Simulation summary

formula  symmetry  theory  isochoric heat capacity (50 K) [J/(mol K)]  isochoric heat capacity (100 K) [J/(mol K)]  isochoric heat capacity (200 K) [J/(mol K)]  isochoric heat capacity (298 K) [J/(mol K)]  isochoric heat capacity (600 K) [J/(mol K)]  isochoric heat capacity (1000 K) [J/(mol K)]
AuInS  P2<sub>1</sub>/c, monoclinic  r2SCAN meta-GGA  28.8  49.5  65.7  70.5  73.8  74.4
CaMg3O4  Pmmm  r2SCAN meta-GGA  7.2  48.0  120.8  155.2  186.4  194.4